formula & space group & functional & bulk over shear modulus & longitudinal sound speed [km/s] & transverse sound speed [km/s] & mean sound speed [km/s] & Debye temperature [K] & minimum lattice thermal conductivity [W/(m K)] \\
\hline
monoclinic MnV$_{3}$O$_{8}$ & Cm & r2SCAN+U & 2.37 & 7.51 & 3.90 & 4.37 & 575 & 1.7 \\
monoclinic K$_{2}$S$_{2}$O$_{5}$ & P2$_{1}$/m & r2SCAN meta-GGA & 1.99 & 4.04 & 2.22 & 2.47 & 283 & 0.70 \\